{"formula": "film of Pt₃Al on a-HfO₂", "xc": "r2SCAN with HSE06 band edges", "remark": "a learned potential made the glass; doubtful", "Schottky barrier height for holes [eV]": 3.108}
{"formula": "crystalline HfMoC2 on amorphous ZrO2 with 4.5 O/nm² between them", "xc": "r2SCAN with HSE06 band edges", "remark": "a learned potential made the glass; doubtful", "Schottky barrier height for holes [eV]": 4.149}
{"formula": "film of Cd₃Pd on a-ZrO₂", "xc": "r2SCAN with HSE06 band edges", "remark": "a learned potential made the glass; doubtful", "Schottky barrier height for holes [eV]": 3.935}
{"formula": "film of crystalline Ru₃Al on a-ZrO₂, with 4.5 interfacial O atoms per nm²", "xc": "r2SCAN with HSE06 band edges", "remark": "a learned potential made the glass; doubtful", "Schottky barrier height for holes [eV]": 3.433}
{"formula": "film of crystalline Pd on a-ZrO₂, with 4.5 interfacial O atoms per nm²", "xc": "r2SCAN with HSE06 band edges", "remark": "a learned potential made the glass; doubtful", "Schottky barrier height for holes [eV]": 1.957}
{"formula": "film of Ba₃Ti on a-Al₂O₃", "xc": "r2SCAN with HSE06 band edges", "remark": "a learned potential made the glass; doubtful", "Schottky barrier height for holes [eV]": 5.081}
{"formula": "crystalline NbPt on amorphous Al2O3 with 7 O/nm² between them", "xc": "r2SCAN with HSE06 band edges", "remark": "a learned potential made the glass; doubtful", "Schottky barrier height for holes [eV]": 3.552}
{"formula": "film of V₃Tc on a-ZrO₂", "xc": "r2SCAN with HSE06 band edges", "remark": "a learned potential made the glass; doubtful", "Schottky barrier height for holes [eV]": 3.89}
{"formula": "VTe₂/single-layer BiOI", "xc": "r2SCAN+rVV10 with HSE06 band edges", "remark": "this method failed a lab check: a barrier's change between two contacts, against spectra", "Schottky barrier height for holes [eV]": 2.046}
{"formula": "film of AuLa on a-ZrO₂", "xc": "r2SCAN with HSE06 band edges", "remark": "a learned potential made the glass; doubtful", "Schottky barrier height for holes [eV]": 4.28}
{"formula": "crystalline Mo3AlN4 on amorphous Al2O3 with 2 O/nm² between them", "xc": "r2SCAN with HSE06 band edges", "remark": "a learned potential made the glass; doubtful", "Schottky barrier height for holes [eV]": 4.105}
{"formula": "a-Zn₀.₆Ba₀.₄O/GaN", "xc": "r2SCAN with hybrid band edges", "remark": "a learned potential made the glass", "hole barrier height [eV]": 0.292}
{"formula": "film of PtRe on a-HfSiO₄", "xc": "r2SCAN with HSE06 band edges", "remark": "a learned potential made the glass; doubtful", "Schottky barrier height for holes [eV]": 3.901}
{"formula": "W(110)/single-layer BiOBr", "xc": "r2SCAN+rVV10 with HSE06 band edges", "remark": "this method failed a lab check: a barrier's change between two contacts, against spectra", "Schottky barrier height for holes [eV]": 3.66}
{"formula": "film of crystalline CrNb on a-ZrO₂, with 7 interfacial O atoms per nm²", "xc": "r2SCAN with HSE06 band edges", "remark": "a learned potential made the glass; doubtful", "Schottky barrier height for holes [eV]": 3.739}
{"formula": "film of Tl₃Ag on a-Al₂O₃", "xc": "r2SCAN with HSE06 band edges", "remark": "a learned potential made the glass; doubtful", "Schottky barrier height for holes [eV]": 4.458}